Task: estimate the r2SCAN+D3(BJ) result for C22F14 in C2/m (remark: without LO-TO splitting).
Answer: highest Γ-point phonon frequency 2294 cm^-1